Calculated properties

r2SCAN+rVV10 gives Ti2CF2 in P-3m1 a net magnetic moment of 0.0 μB/atom. PET-OMAD-S (machine-learned potential) gives CuAu-ordered InGaSb₂ an elastic constant C44 of 29.87 GPa, a Poisson's ratio (Hill average) of 0.274, a Vickers hardness (empirical estimate) of 3.430 GPa, a longitudinal speed of sound in a polycrystal of 3.596 km/s, a transverse speed of sound in a polycrystal of 2.007 km/s and an elastic Debye temperature of 210.6 K. r2SCAN predicts that Ge₃Si in P-4m2 ((001) in-plane biaxial strain of +3%) has a theoretical band gap of 0.2 eV. r2SCAN, from the optical spectrum predicts that Na3RhSi in P4/mmm has a plasma energy of the free electrons of 2.98 eV. r2SCAN gives WVC₂ in P-6m2 a formation energy of -0.2 eV/atom. PBE+D3(BJ) predicts that a sheet of As2S3 in P21/c (1 layer) has a cleavage energy of 0.4 J/m2. PBE gives a (10-10)-oriented surface of Sc₂AlN₃ in P-3m1 (film thickness 5.4 Å) a surface energy of 2.4 J/m2. r2SCAN+rVV10 predicts that SnO2 in C2/m (no spin) has a density of 5.99 g/cm³ and a cohesive energy of 4.82 eV/atom. When SnO2 (cassiterite, P42/mnm) is measured, the density is 6.9 g/cm³ (specific gravity). When SnO2 (tetragonal, P42/mnm) is measured, the cohesive energy is 1370 kJ/mol (atomization energy at 0 K). r2SCAN+rVV10 gives Rb₂S₂ in Immm a net magnetic moment of 0.0 μB/atom. rVV10 gives a free-standing 2D crystal of BiInI₂Br₄ in P1 (number of layers: 1) a cleavage energy of 0.2 J/m2. r2SCAN predicts that NaBH₄ in Ama2 has a density of 1.04 g/cm³ and a cohesive energy of 3.13 eV/atom. Experimentally, NaBH4 (phase not stated) has a density of 1.07 g/cm³ (298 K, cubic crystals). PET-OMat-S (machine-learned potential) predicts that the (110) surface of B2 PdAl in Pm-3m (4.4 Å film) has a surface energy of 1.1 J/m2. PBEsol+DMFT at 600 K with a fixed double counting, paramagnetic predicts that Co2Pt in Cmcm (double counting: fixed, kelvin: 600) has a paramagnet's gap by DMFT of 0.0 eV, a mass enhancement by DMFT of 2.3, an electronic heat capacity coefficient γ by DMFT, per formula unit of 54.8 mJ/(mol K²), a paramagnet's largest lasting local moment along one axis by DMFT of 1.0 μB and a largest instantaneous local moment along one axis by DMFT of 1.71 μB. HSE06 predicts that FrPdF₃ in R-3m has a volume of 19 Å³/atom. r2SCAN+D4 predicts that LiZrCl₃ in P-6 has a formation energy of -1.8 eV/atom. SCAN gives Al₂AsSb in P-4m2 a mean electron effective mass of 0.17 m_e. r2SCAN+rVV10 predicts that MgCrO₄·5H₂O in P-1 has a density of 2.08 g/cm³, an energy above competing phases of -9 meV/atom and a cohesive energy of 4.03 eV/atom. Measurements on it find a density of 1.954 g/cm³ (triclinic). HSE06, intrinsic part, bands filled at 300 K gives half-Heusler HfIrAs a spin Hall conductivity in HSE06 of 7 ħ/e S/cm and a spin Hall conductivity in HSE06 with the spin along its own flow of 0 ħ/e S/cm. PBEsol predicts that Cd₂SSe in P-4m2 has a lattice constant a of 4.216 Å, a lattice constant c of 5.957 Å, a density of 5.267 g/cm³, a mean distance to the nearest neighbour of 2.561 Å, a shortest distance from Se to its first shell of neighbours of 2.624 Å and a longest distance from Se to its first shell of neighbours of 2.624 Å. HSE06, on the structure from r2SCAN+rVV10 gives rutile MgF₂ an electronic permittivity in HSE06 of 1.92. Experimentally, MgF2 (P42/mnm) has an electronic permittivity of 1.9 (rutile). PET-OMAD-S (machine-learned potential) predicts that Ag₂CuClBr₂ in P3m1 has a volume of 20 Å³/atom. r2SCAN predicts that Ta₃W₂B₄C₃ in P-6m2 has a density of 13.92 g/cm³, a cohesive energy of 7.76 eV/atom and a states at Fermi level of 0.22 per eV per atom. r2SCAN+U+rVV10 gives V₈O₇F₂ in P-3m1 a density of 5.30 g/cm³ and an energy above competing phases of 24 meV/atom. PBEsol+DMFT at 600 K with a fixed double counting predicts that NaCo₃Ru₄O₁₂ in Im-3 (double counting: fixed, kelvin: 600) has a magnetic ions' share of the states at the poorer edge of the gap by DMFT, taken as 0 if there is no gap or a wide band sets it of 0.0 %.